DFT results

Eliashberg theory (on r2SCAN's linear response, with PBEsol's spin-orbit correction) run on BiIn2Se4 in Imma finished: Sommerfeld coefficient γ (r2SCAN, SOC-corrected where applicable) = 9.87 mJ/(mol K²), anisotropic Eliashberg Tc (r2SCAN, with any spin-orbit correction) = 5.7 K, dimensionless e-ph coupling constant = 1.13, Tc (iso. Eliashberg, r2SCAN, incl. any SOC correction) = 5.6 K, relative spread of the superconducting gap over the Fermi surface (r2SCAN, with any SOC correction) = 41 %, clean-limit London penetration depth (r2SCAN, with any spin-orbit correction) = 98 nm
r2SCAN with the coupling to phonons run on Mg3B2O2 in R-3m finished: Sommerfeld coefficient γ (r2SCAN, SOC-corrected where applicable) = 2.57 mJ/(mol K²)
r2SCAN with the coupling to phonons run on Ca2Rh3In in R-3m, spin-orbit: if heavy finished: Sommerfeld coefficient γ (r2SCAN, SOC-corrected where applicable) = 10.52 mJ/(mol K²)
r2SCAN with the coupling to phonons run on Nb3GaC in Cmcm finished: Sommerfeld coefficient γ (r2SCAN, SOC-corrected where applicable) = 8.18 mJ/(mol K²)